First-principles data

formula  symmetry  case  observed  method  result
Fe2W2O9  Cmc21  -  -  r²SCAN+U  shear elastic modulus 35 GPa; Young modulus 81 GPa
cubic RbH(100)/α-CdP2(100)  -  -  -  r²SCAN+rVV10  ideal work of separation 0.60 J m⁻²; shortest interatomic distance across the interface 1.83 Å; interface dipole (ID) -2.28 eV
oP10-chromium tetraboride  -  (101) surface, B termination above B and Cr  -  r2SCAN meta-GGA  γ_surf 2.45 J m⁻²
CdO  Fm-3m  -  optical gap 2.3 eV (undoped)  BEEF-vdW  calculated energy band gap 0.00 eV
La2Al  P-62m, No. 189  -  -  r2SCAN meta-GGA  La 5d projected DOS at the Fermi level (states/eV per La atom) 0.78; La 4f projected DOS at the Fermi level (states/eV per La atom) 0.074; Al 3p projected DOS at the Fermi level (states/eV per Al atom) 0.29
SrRh6GeAs3  P-6m2, No. 187  V_Rh⁰ defect (11-fold site), 33 atoms per supercell  -  PBEsol+DMFT  largest long-lived d-shell local moment in the paramagnetic state 0.075 μ_B; highest instantaneous on-site magnetic moment of the d electrons 1.213 μ_B
Y3ScCSb2  Immm, No. 71  -  -  r2SCAN meta-GGA  ratio of absorption cross-section to particle volume for a small sphere suspended in water at wavelengths of 400 to 700 nm 12 μm²/μm³; ratio of absorption cross-section to particle volume for a small sphere suspended in water at wavelengths of 700 to 1350 nm 10 μm²/μm³
CsAgTeF6  P1, No. 1  -  -  r2SCAN meta-GGA  EFG tensor eigenvalue V_zz for Te -33.9 ×10²¹ V/m²; Te-site field-gradient asymmetry parameter 0.16
Fe12GaSi3  R-3m, No. 166  -  -  r2SCAN meta-GGA  EFG tensor eigenvalue V_zz for Ga 0.25 ×10²¹ V/m²; Ga-site field-gradient asymmetry parameter 0.00; modulus of the gallium nuclear quadrupole coupling e²Qq/h 1.02 MHz; Ga NQR frequency ν_NQR (highest line) 0.512 MHz
LaAgTe2  P2/m  -  -  r²SCAN+rVV10  hydrostatic pressure coefficient of the energy gap -94.2 meV/GPa; calculated band-gap deformation potential dE_g/d ln V 3.60 eV; calculated volume deformation potential of the minimum direct band gap 3.98 eV; inverse volume compressibility 38.2 GPa
BaRh3Ga2  P6/mmm, No. 191  -  -  r2SCAN meta-GGA  phonon energy ħω below which 50% of the resistivity ρ(77 K) arises 10 meV
Ni4SnSi3  Cmm2  on the lattice of Ni4GeSi3  -  DFT (PBEsol)  mean nearest-neighbour distance 2.291 Å; average distance from the Sn site to its 10 nearest neighbors 2.519 Å